First-principles data

| formula | symmetry | method | result |
|---|---|---|---|
| barium lanthanum selenide Ba$_{2}$La$_{2}$Se$_{5}$ | Cmce, #64 | r2SCAN+rVV10, harmonic | highest phonon frequency from r2SCAN with van der Waals corrections 212 cm^-1; S$_{vib}$(298 K, r2SCAN) 383.4 J/(mol K); r2SCAN most negative phonon frequency (0 if no imaginary modes) 0 cm^-1 |
| KLi$_{2}$BO$_{3}$ | Pnma, #62 | r2SCAN+rVV10, harmonic | highest phonon frequency from r2SCAN with van der Waals corrections 1399 cm^-1; vibrational contribution to the entropy at 298 K (r²SCAN with dispersion) 127.4 J/(mol K); most negative phonon frequency with r2SCAN+rVV10 (imaginary shown as negative, 0 if no mode is imaginary) 0 cm^-1 |
| CsIOF4 | Pnma | r2SCAN+rVV10, harmonic | highest phonon frequency from r2SCAN with van der Waals corrections 898 cm^-1; vibrational contribution to the entropy at 298 K (r²SCAN with dispersion) 231.7 J/(mol K); most negative phonon frequency with r2SCAN+rVV10 (imaginary shown as negative, 0 if no mode is imaginary) 0 cm^-1 |
| BiAl2Se4 | P4/nnc, #126 | r2SCAN+rVV10, harmonic | highest phonon frequency from r2SCAN with van der Waals corrections 449 cm^-1; S$_{vib}$(298 K, r2SCAN) 247.1 J/(mol K); r2SCAN most negative phonon frequency (0 if no imaginary modes) 0 cm^-1 |